First-principles data

With r²SCAN + SOC, we obtain for hole transport in rhombohedral KHoS2 (space group No. 166) a peak relaxation-time-normalized power factor at 300 K of 7.9 ×10¹⁰ W/(m K² s), a peak relaxation-time-normalized power factor at 600 K of 20 ×10¹⁰ W/(m K² s) and a peak relaxation-time-normalized power factor at 900 K of 39 ×10¹⁰ W/(m K² s).
Calculations on holes in chalcopyrite ZnSiP2 (space group I-42d) with r²SCAN + SOC yield a peak relaxation-time-normalized power factor at 300 K of 17 ×10¹⁰ W/(m K² s), a peak relaxation-time-normalized power factor at 600 K of 50 ×10¹⁰ W/(m K² s) and a peak relaxation-time-normalized power factor at 900 K of 87 ×10¹⁰ W/(m K² s).
Calculations on electrons in BeZnSn2As4 (space group I-42m) with HSE06 + SOC yield a (PF/τ)_max (300 K, abs(S) ≥ 100 μV/K) of 3.4 ×10¹⁰ W/(m K² s), a (PF/τ)_max (600 K, abs(S) ≥ 100 μV/K) of 13 ×10¹⁰ W/(m K² s) and a (PF/τ)_max (900 K, abs(S) ≥ 100 μV/K) of 31 ×10¹⁰ W/(m K² s).
Calculations on hole transport in orthorhombic TlAlCl4 (space group No. 62) with r²SCAN + SOC yield a peak relaxation-time-normalized power factor at 300 K of 10 ×10¹⁰ W/(m K² s), a peak relaxation-time-normalized power factor at 600 K of 15 ×10¹⁰ W/(m K² s) and a peak relaxation-time-normalized power factor at 900 K of 16 ×10¹⁰ W/(m K² s).
Calculations on hole transport in rhombohedral AgAsF6 (space group No. 148) with r²SCAN + SOC (remark: The holes are so heavy that they may hop rather than move in bands, which the calculation assumes) yield a peak relaxation-time-normalized power factor at 300 K of 5.6 ×10¹⁰ W/(m K² s), a peak relaxation-time-normalized power factor at 600 K of 3.5 ×10¹⁰ W/(m K² s) and a peak relaxation-time-normalized power factor at 900 K of 2.4 ×10¹⁰ W/(m K² s).
With r²SCAN + SOC, we obtain for hole transport in orthorhombic Ba3SrO4 (space group No. 65) a peak relaxation-time-normalized power factor at 300 K of 15 ×10¹⁰ W/(m K² s), a peak relaxation-time-normalized power factor at 600 K of 51 ×10¹⁰ W/(m K² s) and a peak relaxation-time-normalized power factor at 900 K of 85 ×10¹⁰ W/(m K² s).
With HSE06 + SOC, we obtain for electron transport in orthorhombic Mg2OSe (space group No. 59) a (PF/τ)_max (300 K, abs(S) ≥ 100 μV/K) of 2.1 ×10¹⁰ W/(m K² s), a (PF/τ)_max (600 K, abs(S) ≥ 100 μV/K) of 17 ×10¹⁰ W/(m K² s) and a (PF/τ)_max (900 K, abs(S) ≥ 100 μV/K) of 46 ×10¹⁰ W/(m K² s).
With r²SCAN + SOC, we obtain for electrons in PbZrO4 (space group I41md) a peak relaxation-time-normalized power factor at 300 K of 2.2 ×10¹⁰ W/(m K² s), a peak relaxation-time-normalized power factor at 600 K of 6.1 ×10¹⁰ W/(m K² s) and a peak relaxation-time-normalized power factor at 900 K of 11 ×10¹⁰ W/(m K² s).